Computed values

[HSE12] Y2AsN [P4/mmm]: volume of the unit cell (4 atoms) = 79.32 Å³
[r2SCAN+rVV10] ScGaTe2Se [P21/m]: volume of the unit cell (20 atoms) = 578.2 Å³, volume per atom = 28.91 Å³
[DFT (PBEsol)] In3SbSe2 [Fmmm]: volume of the unit cell = 610.9 Å³, number of formula units Z = 4, volume per atom = 25.45 Å³
[r2SCAN0] LiYF4 [Cmcm]: volume of the unit cell (Z = 4) = 287.3 Å³
[rev-vdW-DF2] Nb3MoSe2Te6 [P3m1]: volume of the unit cell = 299.8 Å³, number of atoms in the cell = 12, volume per atom = 24.98 Å³
[Stillinger-Weber (force field)] ordered Cd0.8Hg0.2S0.2Se0.8 [R3m]: volume of the unit cell (hexagonal axes, 30 atoms) = 815.5 Å³, volume per atom = 27.18 Å³
[GFN1-xTB (tight binding)] ordered NiGe0.125Si0.875 [Pm] (remark: doubtful: it relaxed to a cell whose proportions differ from the given one's by over 8%): volume of the unit cell (16 atoms) = 221.2 Å³, volume per atom = 13.83 Å³
[optB88-vdW] NaCl-type gallium(III) nitride: volume of the unit cell = 79.20 Å³, number of atoms in the cell = 8, volume per atom = 9.900 Å³